Calculated properties

| Formula | Space group | Method | Result |
|---|---|---|---|
| Ti2PdN | R-3m, #166 | DFT-LDA | conventional cell volume (hexagonal axes) 145.5 Å³; number of formula units Z 3; volume per atom 12.12 Å³ |
| MgZn2O3 | Cc, #9 | GGA-PBEsol | conventional cell volume (24 atoms) 283.2 Å³ |
| Sr6CSeCl6 | P4/mmm, #123 | SevenNet-0 (machine-learned potential) | conventional cell volume (Z = 1) 422.2 Å³ |
| SiSeS | P2/m, #10 | r2SCAN+D3(BJ) | conventional cell volume (6 atoms) 119.1 Å³ |